palladium platinum arsenide Pd3PtAs8 (R-3); PET-MAD, by thermodynamic integration; melting temperature from a universal interatomic potential 1139 K; heat of fusion by a universal potential 444 kJ/mol; volume change on melting (universal potential) 8.5 %
Mg6Cu16Si7-type Ni16Ta6Ge7; PET-OMat, by thermodynamic integration; melting temperature from a universal interatomic potential 1188 K; heat of fusion by a universal potential 464 kJ/mol; volume change on melting (universal potential) 4.9 %
palladosilicide (Pd2Si); PET-MAD, by thermodynamic integration; melting temperature from a universal interatomic potential 1492 K; heat of fusion by a universal potential 54.0 kJ/mol; volume change on melting (universal potential) 5.5 %; vs experiment: melting point = 1400 °C, or 1673 K (approximate)
scandium hafnium nitride ScHf2N3 (P-3m1); PET-MAD, by thermodynamic integration; melting temperature from a universal interatomic potential 3357 K; heat of fusion by a universal potential 371.4 kJ/mol; volume change on melting (universal potential) 25.4 %